Computed values

TiFeRuSi (P4/nmm) was studied in r²SCAN, where its volume of the conventional unit cell (8 atoms) equals 98.32 Å³. Within SCAN, SnSiGe2 (Pmm2) is found to have a cell volume V (4 atoms) of 98.91 Å³. Within PBEsol, Pt9Co2Mn (P4/mmm, No. 123) is found to have a unit cell volume (Z = 1) of 170.7 Å³. Within vdW-DF-cx, CdZnS2 (P3m1) is found to have a volume of the conventional unit cell of 90.04 Å³ and a number of atoms in the cell of 4. Al31ScN32 (P-43m, No. 215) was studied in r²SCAN, where its volume of the unit cell equals 675.2 Å³ and its number of atoms in the cell equals 64. Within PBEsol+D3(BJ), SbGa3P4 (P3m1) is found to have a conventional cell volume of 176.5 Å³ and a number of atoms in the cell of 8. AlGaNP (Pmn21, No. 31) was studied in WC, where its volume of the unit cell equals 123.3 Å³, its number of formula units Z equals 2 and its volume per atom equals 15.41 Å³. WZrSi2 (Imm2) was studied in SevenNet-l3i5 (machine-learned potential), where its unit-cell volume equals 133.5 Å³, its number of formula units Z equals 2 and its volume per atom equals 16.68 Å³. t-HfO2 was studied in PBE, where its unit cell volume equals 66.93 Å³ and its number of formula units Z equals 2. SnPd5Ge2 (I4/mcm, No. 140) was studied in r²SCAN, where its volume of the unit cell (Z = 4) equals 505.3 Å³ and its volume per atom equals 15.79 Å³. Within PBEsol, Al4As3Sb (P-4m2, No. 115) is found to have a conventional cell volume of 195.4 Å³, a number of formula units Z of 1 and a volume per atom of 24.42 Å³. ZrSSe (P3m1, No. 156) was studied in PBE+D3(BJ), where its unit cell volume equals 69.25 Å³, its number of atoms in the cell equals 3 and its volume per atom equals 23.08 Å³. SnZrO3 (Pm-3m) was studied in LAK, where its unit-cell volume equals 73.54 Å³ and its number of formula units Z equals 1. Within r²SCAN, SnRb2Cl2I4 (C2/m, No. 12) is found to have a unit cell volume (18 atoms) of 710.1 Å³ and a volume per atom of 39.45 Å³. Within r²SCAN, Pd2FrF5 (Imma, No. 74) is found to have a unit-cell volume (32 atoms) of 566.1 Å³. Ta2W3N5 (P-6m2) was studied in AM05, where its unit cell volume equals 102.2 Å³, its number of formula units Z equals 1 and its volume per atom equals 10.22 Å³. Within HSE06, RuGe (Pm-3m, No. 221) is found to have a cell volume V (Z = 1) of 26.93 Å³. NbO2 (I41/a, No. 88) was studied in r²SCAN, where its unit cell volume (Z = 16) equals 562.1 Å³. Mo2NbW (P2/m, No. 10) was studied in PBEsol, where its volume of the conventional unit cell (4 atoms) equals 63.60 Å³. FeRu (Pm-3m, No. 221) was studied in PET-OMat-S (machine-learned potential), where its unit cell volume equals 25.92 Å³ and its number of formula units Z equals 1. Li2BeF4 (R-3) was studied in MACE-MPA-0 (a learned potential that was trained on PBE), at its own relaxed structure and not DFT's, where its unit cell volume (hexagonal axes, 126 atoms) equals 1474 Å³ and its volume per atom equals 11.70 Å³. Within EAM (force field), CoAg5Al (I4mm) is found to have a cell volume V of 226.3 Å³ and a number of formula units Z of 2. Within r2SCAN+rVV10, C8H4F4O (P21/c) is found to have a volume of the unit cell (68 atoms) of 703.8 Å³. TlSe-type InTlS2 was studied in r²SCAN, where its volume of the conventional unit cell (Z = 4) equals 418.3 Å³. Within optB88-vdW, ZnCu2Cl6 (C2/m, No. 12) is found to have a volume of the unit cell (Z = 2) of 363.4 Å³. Within HSE06, Ag2Cu3Ir (P-3m1, No. 164) is found to have a volume of the conventional unit cell of 85.53 Å³ and a number of atoms in the cell of 6. MoCoNi14 (Amm2) was studied in r²SCAN, where its volume of the unit cell equals 346.9 Å³, its number of formula units Z equals 2 and its volume per atom equals 10.84 Å³. Within r²SCAN, CoBa3O4 (R-3c, No. 167) is found to have a volume of the unit cell (hexagonal axes, 48 atoms) of 892.8 Å³ and a volume per atom of 18.60 Å³. K6H4ClF (C2/m, No. 12) was studied in HSE06, where its volume of the unit cell equals 573.7 Å³ and its number of formula units Z equals 2. VTa2C3 (Immm, No. 71) was studied in PET-MAD-S 1.6 (machine-learned potential), where its volume of the unit cell equals 125.1 Å³, its number of atoms in the cell equals 12 and its volume per atom equals 10.43 Å³. PtVNb14 (P4/mmm, No. 123) was studied in r²SCAN, where its unit cell volume equals 280.2 Å³ and its number of atoms in the cell equals 16. Within PBEsol+D3(BJ), AgCsBr2 (P4/nmm, No. 129) is found to have a cell volume (Z = 2) of 255.9 Å³.